Task: estimate the PBEsol+SOC result for Pt2In in P63/mmc.
Answer: density of states N(E) averaged over approximately EF ± 0.2 eV 0.337 states/eV per atom

Task: estimate the HSE result for a Ba-site vacancy in rhombohedral barium cyanamide (remark: further charges may be stable; By its imaginary polar vibration the perfect crystal would distort at 0 K, and these numbers are for the undistorted form).
Answer: (-/2-) CTL above the VBM 0.85 eV and (-/2-) CTL below the CBM 2.44 eV

Q: What does r²SCAN with hybrid band edges give for amorphous Ge0.8B0.2O1.9 on GaN (remark: a learned potential made the glass)?
A: The band offset VBM(GaN) − VBM(Ge0.8B0.2O1.9) is 2.565 eV.

Task: estimate the r²SCAN result for Cu2InSeS2 (010) in Cc (d_slab = 5.8 Å).
Answer: density of states N(E) averaged over approximately EF ± 0.2 eV 0.835 states/eV per atom

Task: estimate the r²SCAN+rVV10 with HSE06 band edges result for O on the As site in MgSnAsP in I2_12_12_1.
Answer: zero-phonon line (ZPL) for hole capture at q = -1 0.91 eV, reorganisation energy λ for hole capture by a centre of charge -1 0.42 eV, mean phonon energy Eph for capture of a hole by the -1 charge state 21 meV, lower limit of the Huang-Rhys parameter for hole capture at q = -1 19.4, classical activation energy for non-radiative capture of a hole by the defect with charge -1 0.15 eV and emission peak energy for radiative hole capture in charge state -1 0.49 eV

Task: estimate the r²SCAN result for Nb2Mo2O11 in Pmn2_1.
Answer: E_f -2.44 eV atom⁻¹

Task: estimate the HSE result for a F-on-Bi antisite defect in BaMgBiF in P4/nmm (remark: further charges may be stable).
Answer: (2+/+) CTL above the VBM 0.45 eV, (2+/+) CTL below the CBM 1.05 eV, (+/0) CTL above the VBM 0.72 eV and (+/0) CTL below the CBM 0.78 eV

Task: estimate the r²SCAN with HSE06 band edges result for an Ag-site vacancy in silver permanganate in P2_1/c (host decomposition products as atomic reservoirs).
Answer: formation energy for EF in the middle of the band gap 1.46 eV

Task: estimate the r²SCAN result for MgHgSi2As4 in I-4 (at 600 K).
Answer: cubic force at classical thermal amplitudes (% of harmonic) 25, percentage contribution of four-phonon processes to the scattering of heat-carrying phonons 31 and percentage contribution of tunneling to thermal conductivity 9

Q: What does HSE give for strontium tellurite in Pnma?
A: The calculated minimum direct band gap is 4.77 eV, the calculated E_gap with SO coupling is 4.71 eV and the calculated spin-orbit-corrected direct band-gap energy is 4.76 eV.

Q: What does r²SCAN+rVV10 give for a-Al0.57Zn0.37Si0.06Ox (remark: a learned potential made the glass)?
A: The high-frequency dielectric constant ε∞ is 3.04 and the static relative permittivity is 9.36.

Task: estimate the r²SCAN with HSE06 band edges result for Au on Cu's site in CuAuGa2O4 in P-6m2 (in the growth that favours it most).
Answer: formation energy for EF in the middle of the band gap 0.31 eV

Q: What does r²SCAN with HSE06 band edges give for N on O's site in Sr2YTaO6 in P21/c (site 4e at 0.35 0.23 0.04) (remark: further charges may be stable)?
A: The full width at half maximum of the emission band at room temperature for electron capture at charge 0 is 0.70 eV.

Q: What does PET-OMat-S (machine-learned potential) give for Cr2AuSe4 in Fd-3m?
A: The speed of sound (longitudinal, polycrystalline) is 3.920 km s⁻¹, the transverse acoustic velocity vT in polycrystalline form is 1.951 km s⁻¹ and the Debye temperature ΘD from the average sound velocity is 234.0 K.

Q: What does r²SCAN give for migration of the Cr interstitial in bixbyite scandium oxide in Ia-3 (q=+3, unpaired electrons: 3) (remark: r2SCAN's barrier changed by -0.40 eV from the smaller supercell to the larger, so it may not be converged in the cell's size)?
A: The 3D migration barrier is 2.23 eV.

Task: estimate the r²SCAN+rVV10 result for K2AuSb in Cmcm.
Answer: shear modulus G 9.4 GPa, E 24.5 GPa, ν 0.31, crystal density 5.01 g cm⁻³, bulk modulus under hydrostatic loading 20.0 GPa and universal anisotropy index A^U 2.4

Q: What does r²SCAN give for Ta2FeAl3 in P6_3/mmc?
A: The electric field gradient (EFG) Vzz at tantalum nuclei is 3.31 ×10²¹ V/m², the Ta quadrupolar asymmetry parameter ηQ is 0.00, the Ta quadrupolar coupling magnitude is 254 MHz, the maximum tantalum nuclear quadrupole resonance (NQR) frequency is 54.3 MHz, the electric field gradient (EFG) Vzz at iron nuclei is 1.44 ×10²¹ V/m² and the Fe quadrupolar asymmetry parameter ηQ is 0.00.

Q: What does r²SCAN with HSE06 band edges give for an O-site vacancy in TmMoO4F in C2/m (Wyckoff 8j, x = 0.21, y = 0.31, z = 0.16) (remark: further charges may be stable)?
A: The N_unpaired (q = +2) is 0.00, the N_unpaired (q = +1) is 1, the N_unpaired (q = 0) is 0.00 and the N_unpaired (q = -1) is 1.

Task: estimate the HSE result for La2AsTe in R-3m (biaxially strained by +1% in the (11-20) plane, cell otherwise fixed) (remark: without LO-TO splitting).
Answer: highest-frequency Γ mode without LO–TO splitting 170 cm^-1

Task: estimate the r²SCAN result for Sr5Ta4O15 (0001) in P-3c1 (terminated by Sr over 3 O, from the bulk band edges).
Answer: surface electron affinity (EA) 1.54 eV

Task: estimate the r²SCAN+rVV10 result for C29H29NO8S2 in P1.
Answer: conduction-band density-of-states effective mass 14 m_e, 300 K effective density of conduction-band states NC 1.4e+21 cm^-3, energy separation to the next conduction band 0.03 eV, effective hole mass 24 m_e, mdh* 12 m_e and 300 K effective density of valence-band states NV 1e+21 cm^-3

Task: estimate the r²SCAN result for MgZrPd2Al2 in P-3m1.
Answer: Zr 4d contribution to N(EF) in states per eV per Zr atom 1.52, Pd 4d contribution to N(EF) in states per eV per Pd atom 0.27 and Al 3p contribution to N(EF) in states per eV per Al atom 0.45

Q: What does r²SCAN+rVV10 give for amorphous indium tin gallium oxide (Sn/(In+Sn+Ga) = 0.29, Ga/(In+Sn+Ga) = 0.07) (remark: a learned potential made the glass)?
A: The cv (harmonic, 500 K) is 0.429 J/g·K and the cv (harmonic, 600 K) is 0.442 J/g·K.

Q: What does r²SCAN with HSE06 band edges give for a N-site vacancy in wurtzite-derived Mg2SbN3 in Cmc2_1 (8b lattice site, (x, y, z) = (0.16, 0.17, 0.39), host decomposition phases as chemical reservoirs) (remark: further charges may be stable)?
A: The E_f(q = +2, EF = E_VBM) is -0.46 eV, the E_f(q = +1, EF = E_VBM) is -0.92 eV and the E_f(q = 0, EF = E_VBM) is 1.74 eV.

Q: What does r²SCAN+U give for 3R-silver ferrite?
A: The one-dimensional rms displacement of Ag atoms at 298 K is 0.096 Å, the one-dimensional rms displacement of Fe atoms at 298 K is 0.074 Å and the one-dimensional rms displacement of O atoms at 298 K is 0.078 Å.

Task: estimate the r²SCAN result for Sc4GePTe2 in P2/m.
Answer: ε2 at 3 eV excluding the intraband (Drude) term 11 and ε2 at 5 eV excluding the intraband (Drude) term 8.5

Q: What does r²SCAN give for NbCoRh2 in P4/mmm?
A: The net magnetic moment μ is 0.00 μB per atom.

Q: What does the study of doping limits (r²SCAN, against HSE06's band edges) give for aluminum antimonate in I4_1md?
A: The EC − EF at the n-type doping limit is -0.01 eV.

Q: What does HSE give for Ba3SrTa2O9 in P-3m1 (-1.2% biaxial strain in the (10-10) plane)?
A: The lowest zone-center optical phonon frequency (negative if imaginary) is -101.0 cm^-1.

Q: What does r²SCAN give for Rb4Be3O5 in C2/c?
A: The effective mass of holes in the b direction is 12 m_e, the m* of holes at 8° from the normal to (001) is 13 m_e and the hole effective mass mh* at 8° from [100] is 17 m_e.

Task: estimate the r²SCAN+rVV10 result for GdOAt in P4/nmm.
Answer: electric field gradient (EFG) Vzz at gadolinium nuclei 16.3 ×10²¹ V/m², Gd quadrupolar asymmetry parameter ηQ 0.00, Gd quadrupolar coupling magnitude 502 MHz, maximum gadolinium nuclear quadrupole resonance (NQR) frequency 251 MHz, electric field gradient (EFG) Vzz at oxygen nuclei 0.33 ×10²¹ V/m² and O quadrupolar asymmetry parameter ηQ 0.00

Task: estimate the HSE result for an O interstitial in amorphous aluminum-hafnium-oxygen (25 at.% Al, 12.5 at.% Hf and 62.5 at.% O) (mean across sites) (remark: this method failed its lab check; a learned potential made the glass; only 3 of 6 sites gave a value).
Answer: effective correlation energy U for charge state 0 1.01 eV